1. chalcopyrite CuInS2 [I-42d], at 3 GPa: r2SCAN lowest optical phonon frequency at Γ (imaginary shown as negative) 70.26 cm-1, average lattice thermal conductivity at 300 K 10.58 W m⁻¹ K⁻¹, κL (⊥ c, 300 K) 10.29 W m⁻¹ K⁻¹, c-axis lattice thermal conductivity at 300 K 11.17 W m⁻¹ K⁻¹, Tr(κL)/3 at 300 K with zero isotopic mass variance 10.64 W m⁻¹ K⁻¹ [measured: CuInS2 (chalcopyrite, I-42d) at ambient pressure: thermal conductivity = 0.037 W/(cm K)]
2. LaPtP (lanthanum platinum phosphide) [P63/mmc]: PBEsol lowest optical phonon frequency at Γ (imaginary shown as negative) 39.91 cm-1, ρab (phonon-limited, 300 K) 38.08 uOhm cm, c-axis electron-phonon resistivity at 300 K 116.3 uOhm cm, electron-phonon coupling constant λ 0.286, electron MFP at 300 K 6.547 nm
3. CaAg2TiS4 (calcium silver titanium sulfide) [I-4]: PBEsol lowest optical phonon frequency at Γ (imaginary shown as negative) 27.13 cm-1, relative permittivity εr (electronic contribution, averaged over directions) 7.380, long-wavelength index of refraction (isotropic average) 2.717, linear birefringence (e-ray index minus o-ray index) -0.122
4. NaAlS2 (sodium aluminum sulfide) [I-42d], lattice parameters set to AgAlS2 values: r2SCAN lowest optical phonon frequency at Γ (imaginary shown as negative) 69.24 cm-1, relative permittivity εr (electronic contribution, averaged over directions) 3.722, long-wavelength index of refraction (isotropic average) 1.929, linear birefringence (e-ray index minus o-ray index) 0.060
5. LuLiO2 [P63/mmc]: r²SCAN+D3(BJ) lowest optical phonon frequency at Γ (imaginary shown as negative) -35.62 cm-1, relative permittivity εr (electronic contribution, averaged over directions) 3.308, long-wavelength index of refraction (isotropic average) 1.819, linear birefringence (e-ray index minus o-ray index) -0.237
6. ordered Rb0.5Na0.5MgBi [P4mm]: SG4 lowest optical phonon frequency at Γ (imaginary shown as negative) 50.36 cm-1
7. W4NiGaC2 (tungsten nickel gallium carbide) [P-6m2]: PBEsol lowest optical phonon frequency at Γ (imaginary shown as negative) 49.82 cm-1
8. BeCuGaS3 (beryllium copper gallium sulfide) [Cc]: MACE-MPA-0+D3(BJ) (machine-learned potential) lowest optical phonon frequency at Γ (imaginary shown as negative) 74.06 cm-1
9. Sr6SnGeNF [F-43m]: PBEsol+D3(BJ) lowest optical phonon frequency at Γ (imaginary shown as negative) -38.98 cm-1
10. Al2B3N5 [R3m], under 10 GPa: r2SCAN lowest optical phonon frequency at Γ (imaginary shown as negative) 145.4 cm-1, average lattice thermal conductivity at 300 K 108.3 W m⁻¹ K⁻¹, κL (⊥ c, 300 K) 134.3 W m⁻¹ K⁻¹, Tr(κL)/3 at 300 K with zero isotopic mass variance 114.1 W m⁻¹ K⁻¹
11. Hf2CoSn3 intermetallic [Cmmm]: PBEsol lowest optical phonon frequency at Γ (imaginary shown as negative) -38.47 cm-1
12. K2CdZrO4 (potassium cadmium zirconium oxide) [I-4]: PBEsol lowest optical phonon frequency at Γ (imaginary shown as negative) 83.86 cm-1